CuInZrS3 (space group P21/m)
functional: r2SCAN
root-mean-square displacement of Cu along one axis at 298 K: 0.119 Å
root-mean-square displacement of In along one axis at 298 K: 0.217 Å
root-mean-square displacement of Zr along one axis at 298 K: 0.094 Å
root-mean-square displacement of S along one axis at 298 K: 0.099 Å

Cs₂KCo₃Se₆ (space group C2/m, No. 12), biaxially strained by +2.4% in the (100) plane
functional: HSE06
distance from selenium to the furthest atom in its first coordination sphere: 2.513 Å
out-of-plane strain ε⊥ for the (100) orientation: -2.091 %